{"compound": "Ag1 Au1 Se1 (001) surface", "space_group": "No. 12", "method": "r2SCAN meta-GGA", "E_surf [J/m^2]": 0.3}
{"compound": "N1 Sc4", "space_group": "No. 166", "method": "r2SCAN meta-GGA", "remark": "the magnetic order is undecided", "largest site-resolved magnetic moment [μ_B]": 0.46, "Js [T]": 0.21, "absolute value of the spin polarization at EF [%]": 5, "energy of the lowest non-ferromagnetic order relative to the ferromagnetic state [meV per magnetic atom]": 0.0}
{"compound": "C18H18O2S2", "space_group": "No. 14", "method": "r2SCAN+rVV10", "electron effective mass along the b axis [m0]": 2.3, "me* along [10−1] [m0]": 14, "me* along [101] [m0]": 27}
{"compound": "Br1 Ca1 H1 O1", "space_group": "No. 186", "method": "RPA@r2SCAN", "formation energy from the elements [eV per atom]": -2.2}
{"compound": "Be1 Cd1 Se2", "space_group": "No. 33", "method": "r2SCAN meta-GGA", "splitting of the top two valence bands [eV]": 0.00}
{"compound": "Au1 Nb1 Pt1 Ta1", "space_group": "No. 99", "method": "r2SCAN meta-GGA", "N(EF) including spin-orbit coupling [per eV per atom]": 0.90}
{"compound": "Au (111) on CuPN2 (110)", "method": "r2SCAN+rVV10", "shortest interatomic distance across the interface [angstrom]": 2.28, "interfacial dipole energy [eV]": -0.0268}
{"compound": "B1 zinc oxide", "method": "r2SCAN meta-GGA", "εs": 24, "experimental value": "ZnO (P63mc): static permittivity = 9 (300 K, bulk)"}
{"compound": "rock-salt gadolinium monosulfide", "method": "r2SCAN meta-GGA", "dNN(Gd–S) [angstrom]": 2.79}
{"compound": "Y6Al2SiS14", "space_group": "P3", "method": "r2SCAN meta-GGA", "root-mean-square displacement of sulfur along the c axis at 298 K [angstrom]": 0.094, "rms thermal displacement of S atoms normal to the c axis at 298 K [angstrom]": 0.087}
{"compound": "HfO2 (hafnium oxide)", "space_group": "No. 29", "system": "Mg_Hf center", "method": "r2SCAN meta-GGA", "remark": "the host may rearrange around Mg_Hf(+1); the host may rearrange around Mg_Hf(0)", "donor level (+/0) above Ev [eV]": 0.08}
{"compound": "Fr2 I6 Pa1", "space_group": "No. 225", "method": "r2SCAN+rVV10", "magnetic moment per atom [μB per atom]": 0.0}
{"compound": "Mg2ZrIr", "space_group": "F-43m", "method": "r2SCAN meta-GGA", "Zr 4d PDOS per atom integrated over occupied states": 3.6, "Zr 4d-band center vs. EF (occupied states) [eV]": -1.92, "Ir 5d PDOS per atom integrated over occupied states": 8.2, "Ir 5d-band center vs. EF (occupied states) [eV]": -2.53}
{"compound": "Mg1 Ni1 O4 Sn1", "space_group": "No. 74", "method": "r2SCAN+U", "bulk-to-shear modulus ratio": 2.29, "speed of longitudinal sound waves [km s⁻¹]": 6.75, "transverse sound velocity [km s⁻¹]": 3.55, "average acoustic velocity [km s⁻¹]": 3.97, "Debye temperature [K]": 524, "κ_min [W/(m·K)]": 1.5}
{"compound": "C4H4N6S2", "space_group": "No. 15", "system": "at 4 GPa", "method": "r2SCAN+D3(BJ)", "remark": "without LO-TO splitting", "maximum zone-center phonon frequency (no LO-TO splitting) [cm⁻¹]": 3267}
{"compound": "Al1 Co4 Ge3 (01-12) surface", "space_group": "No. 146", "method": "r2SCAN meta-GGA", "E_surf [J/m^2]": 1.6}
{"compound": "SrAu2CuSn", "space_group": "I-4m2", "method": "DFT (PBEsol)", "lowest Γ-point phonon frequency excluding acoustic modes (imaginary reported as negative) [cm⁻¹]": 45.83}
{"compound": "O12 Pa1 Rb2 Te3", "space_group": "No. 166", "method": "r2SCAN meta-GGA", "colour parameter L*": 36, "CIELAB a*": 0.00, "b*": -9, "metric chroma C*ab": 9}
{"compound": "Pt2 Se10 Sn2 Ta1", "space_group": "No. 164", "system": "neutral F_i center, 45-atom cell", "method": "r2SCAN+D3(BJ)", "mean density of states in a window of roughly ±0.4 eV centred on EF [states/eV per atom]": 0.143}
{"compound": "Cd2 Te3 Zn1", "space_group": "No. 9", "method": "phonons at Γ and the response to a field (r2SCAN+rVV10)", "low-frequency dielectric constant used as input to AMSET": 10.5, "effective polar phonon energy [meV]": 22}
{"compound": "Ag1 Zn11 Zr1", "space_group": "No. 12", "method": "r2SCAN meta-GGA", "intraband plasma frequency [eV]": 4.97, "√⟨v_F²⟩ [×10⁵ m/s]": 8.44, "ρ0 × λ [×10⁻¹⁶ Ω m²]": 18.0, "minimum unscreened plasma frequency [eV]": 4.16, "ħω_p (max) [eV]": 6.08, "ρλ product along the best axis [×10⁻¹⁶ Ω m²]": 12.0}
{"compound": "Ge4 Y1 Zr1", "space_group": "No. 38", "method": "r2SCAN meta-GGA", "N_4d(EF) of Y in states/(eV·Y atom)": 0.39, "N_4d(EF) of Zr in states/(eV·Zr atom)": 0.38, "N_4s(EF) of Ge in states/(eV·Ge atom)": 0.014, "N_4p(EF) of Ge in states/(eV·Ge atom)": 0.18}
{"compound": "half-Heusler MnPdSb", "method": "r2SCAN + SOC", "Mn orbital moment for magnetization along the a axis [μ_B]": 0.014, "Pd orbital moment for magnetization along the a axis [μ_B]": 0.004}
{"compound": "Sr3Ga2As4", "space_group": "C2/c", "method": "AMSET without the carriers' screening of phonons (r2SCAN's bands fitted to HSE06's, with spin-orbit coupling)", "AMSET hole drift mobility at T = 600 K [cm² V⁻¹ s⁻¹]": 32, "AMSET-calculated p-type power factor maximized over carrier concentration at 600 K [μW/(cm K²)]": 4.0, "S (AMSET, p = 10¹⁹ cm⁻³, T = 600 K) [μV/K]": 259, "peak p-type ZT at 600 K with an assumed lattice thermal conductivity": 0.20, "AMSET hole mobility along the second-best axis at 600 K [cm² V⁻¹ s⁻¹]": 18, "polar optical phonon scattering rate of holes in the pure crystal at 600 K [per ps]": 141.4}
{"compound": "C4H6Mn2O6", "space_group": "P21/c", "method": "r2SCAN+U+rVV10", "mean phonon frequency ⟨ω⟩ for Mn atoms [cm⁻¹]": 184, "mean phonon frequency ⟨ω⟩ for H atoms [cm⁻¹]": 1636, "mean phonon frequency ⟨ω⟩ for C atoms [cm⁻¹]": 895, "mean phonon frequency ⟨ω⟩ for O atoms [cm⁻¹]": 461}
{"compound": "In1 S2 Sc1", "space_group": "No. 166", "system": "Ni_Sc center, in the growth that favours it most", "method": "r2SCAN with HSE06 band edges", "remark": "further charges may be stable", "formation energy in the -1 charge state with the Fermi level at the valence band maximum [eV]": 2.04, "formation energy in the -2 charge state with the Fermi level at the valence band maximum [eV]": 2.46, "formation energy in the -3 charge state with the Fermi level at the valence band maximum [eV]": 2.72}
{"compound": "Ac1 O6 Ra2 Ru1", "space_group": "No. 12", "method": "r2SCAN meta-GGA", "absolute local spin moment on Ru including SOC [μ_B]": 1.62}
{"compound": "Ba3Ti2O7", "space_group": "Fmm2", "system": "(250) surface, ending in BaO2 (out of Ba3Ti2O7) over BaTiO2 (out of Ba3Ti2O7), Ba2TiO5 (out of Ba3Ti2O7), Ba2Ti2O5 (out of Ba3Ti2O7) and Ba3Ti2O7, from the bulk band edges", "method": "HSE06 hybrid DFT", "surface IP [eV]": 5.5}
{"compound": "F6 In1 La1 (100) surface", "space_group": "No. 225", "system": "F termination above LaInF4", "method": "r2SCAN meta-GGA", "shift of the outer F atoms toward the vacuum, relative to the slab midplane [angstrom]": -0.07}
{"compound": "rock-salt barium oxide", "space_group": "No. 225", "method": "r2SCAN meta-GGA", "V/N [A^3/atom]": 21}
{"compound": "HoS (100) deposited on Ga2AsP (001) [zincblende (100)]", "method": "r2SCAN+rVV10 with HSE06 band edges", "remark": "this method failed a lab check: a barrier's change between two metals on one substrate; 4f levels left out", "electron barrier height [eV]": 1.07, "hole barrier height [eV]": 0.69}
{"compound": "KVO3", "space_group": "Pbcm", "system": "(120) surface, ending in O over O and O, from the bulk band edges", "method": "HSE06 hybrid DFT", "surface EA [eV]": 3.9}